{"formula": "Mn2Fe2Co3Ni9", "sg": "Pmm2", "case": "Pd substituting for Ni (site 9 of 9), 5.56% Pd", "xc": "DFT (PBEsol)", "DOS near EF (about ±0.4 eV) [states/eV per atom]": 1.030, "degree of spin polarisation around EF [%]": -9.29, "total spin magnetic moment of the cell [Bohr magnetons]": 40.78, "maximum spin magnetic moment on a single atom [Bohr magnetons]": 2.841}
{"formula": "NbTaCr2C4", "sg": "No. 10", "xc": "r2SCAN meta-GGA", "DOS near EF (about ±0.4 eV) [states/eV per atom]": 0.348, "degree of spin polarisation around EF [%]": 27.38, "maximum spin magnetic moment on a single atom [Bohr magnetons]": 2.273}